Simulation summary

Compound  Symmetry  Case  Method  Frequency below which heat is carried in 100 nm grains (50%) [cm-1]  Frequency below which heat is carried in 100 nm grains (90%) [cm-1]
rhombohedral AlSiSe  R3̄m  T = 300 K  r2SCAN+rVV10  101  184